Formula & Symmetry & Case & Functional & Result \\
\hline
double perovskite Ba₂ScTaO₆ & - & T = 600 K & r²SCAN & lattice thermal conductivity κL 3.7 W/m-K; lattice thermal conductivity without isotope scattering 3.7 W/m-K; phonon thermal conductivity for a grain size of 100 nm 3.1 W/m-K; phonon thermal diffusivity 1.3 mm²/s; constant-volume volumetric heat capacity ρc_v 2.80 MJ/(m³ K); anharmonic phonon line width in % of frequency (heat-capacity-weighted average) 4.2 \\
MgV(CO3)2 & R-3 & at 300 K & r2SCAN+U & lattice thermal conductivity κL 18 W/m-K; lattice thermal conductivity without isotope scattering 18 W/m-K; phonon thermal conductivity for a grain size of 100 nm 13 W/m-K; phonon thermal diffusivity 6.7 mm²/s; constant-volume volumetric heat capacity ρc_v 2.61 MJ/(m³ K); anharmonic phonon line width in % of frequency (heat-capacity-weighted average) 0.84 \\
LaCrO₃ & R-3c, No. 167 & T = 600 K & r2SCAN+U & κL along a 1.9 W/m-K; lattice thermal conductivity along the b axis 1.9 W/m-K; lattice thermal conductivity along the c axis 2.4 W/m-K \\
ZnGaAlSe₄ & I-4, No. 82 & T = 300 K & r²SCAN & lattice thermal conductivity κL 9.2 W/m-K; lattice thermal conductivity without isotope scattering 9.5 W/m-K; phonon thermal conductivity for a grain size of 100 nm 4.5 W/m-K; phonon thermal diffusivity 5.8 mm²/s; constant-volume volumetric heat capacity ρc_v 1.60 MJ/(m³ K); anharmonic phonon line width in % of frequency (heat-capacity-weighted average) 0.73 \\